Computed values

* Tl2Zn3S4 in Ibam: r²SCAN volume of the conventional unit cell 826.9 Å³, number of atoms in the cell 36
* tetragonal Mn2SeS in I-42d, no. 122: r²SCAN+rVV10 volume of the conventional unit cell (16 atoms) 362.6 Å³, volume per atom 22.66 Å³
* rhombohedral La4Zn2Al in R-3m, no. 166: r²SCAN volume of the conventional unit cell (hexagonal axes, 21 atoms) 607.6 Å³
* hexagonal Zr4InC2As in P-6m2, no. 187: r²SCAN volume of the conventional unit cell (8 atoms) 139.8 Å³